Calculated properties

NiO₄Ta (space group I4₁md) was studied in harmonic phonons (r2SCAN, with PBEsol+U's Born charges), where its vibrational entropy at 298 K by r2SCAN equals 108.6 J/(mol K), its harmonic heat capacity at 298 K by r2SCAN equals 112.2 J/(mol K), its highest phonon at Γ without the LO shift by r2SCAN equals 847 cm⁻¹, its most imaginary phonon (negative, or 0 if there is none) by r2SCAN equals 0 cm⁻¹, its lowest optical phonon at Γ (negative if imaginary) by r2SCAN equals 109 cm⁻¹ and its mean phonon frequency by r2SCAN equals 374 cm⁻¹.